Formula & Symmetry & Functional & E$_{form}$ [eV per atom] \\
\hline
Cs$_2$LiBiCl$_6$ & Fm$\bar{3}$m & r2SCAN+rVV10 & -1.94 \\
Dy$_2$GeCl$_2$ & R$\bar{3}$m & HSE06+D3 & -1.87 \\